compound, symmetry, experiment, theory, remark, K_0 [GPa]
cadmoselite (cadmium selenide), -, bulk modulus 53.7 GPa (wurtzite), HSEsol, -, 55
BiFe2La5, Fmmm, -, r²SCAN, -, 40
Pb3SnSe3Te, R3m, -, GFN1-xTB (tight binding), -, 98
LaPdP, P63/mmc, -, r²SCAN, -, 109
IrPtNiSi3, R3m, -, HSE06, -, 153
Pt4Fe, I4/m, -, r²SCAN, -, 247
MoTi5, P-1, -, r²SCAN, -, 127
VNb2Zr2N5, P3m1, -, PBEsol, -, 291
Mn5Ge3, P63/mcm, -, r²SCAN, -, 104
AuCoLa2C, P4/mmm, -, r²SCAN, -, 93
HfGe, Fm-3m, -, r²SCAN, -, 125
Sr2NF, Fd-3m, -, r²SCAN, -, 62
double perovskite RuYbBa2O6, -, -, r²SCAN, -, 151
La5Sn2OSe, P4/mmm, -, r²SCAN+rVV10, -, 65
Ni4Pt3Mn, P4/mmm, -, LDA, not the ground state; doubtful: the cell isn't fully relaxed, 143
ordered Ba0.5Sr0.5Sb2, Pm, -, r²SCAN+rVV10, -, 36
Al3CuMg2, P63/mmc, -, PBEsol, -, 75
Zn2Pt3Sb, P-3m1, -, HSE06, doubtful: it relaxed to a cell whose proportions differ from the given one's by over 8%, 122
Ho2(C2O4)(HPO3)2·4H2O, P-1, -, r²SCAN, -, 51
Sc2Pr2BaO7, P42/mnm, -, r²SCAN, -, 145
Sn5OsRu8ReTa3Lu2, I-4m2, -, r²SCAN, -, 218
Nb4AlC2, P63/mmc, -, r²SCAN, -, 205
IrVHf, Imma, -, r²SCAN, -, 227
Co2Ga2Ge, P-3m1, -, r²SCAN, -, 164
Ba2IrZn, R3m, -, r²SCAN+rVV10, -, 22
sodium cadmium phosphate (NaCdPO4), Pnma, -, r²SCAN, -, 88
La4PtAl12, Im-3m, -, r²SCAN, -, 79
Al5RhPt2, P3m1, -, MACE-MPA-0 (machine-learned potential), -, 115
YGe2, Cmcm, -, r²SCAN, -, 79
Sc7NiCl12, R-3, -, r²SCAN, -, 31
ordered Zr0.5Ti2.5N2, C2/m, -, r²SCAN, -, 212
InZr3Sc3, P63/m, -, r²SCAN, -, 74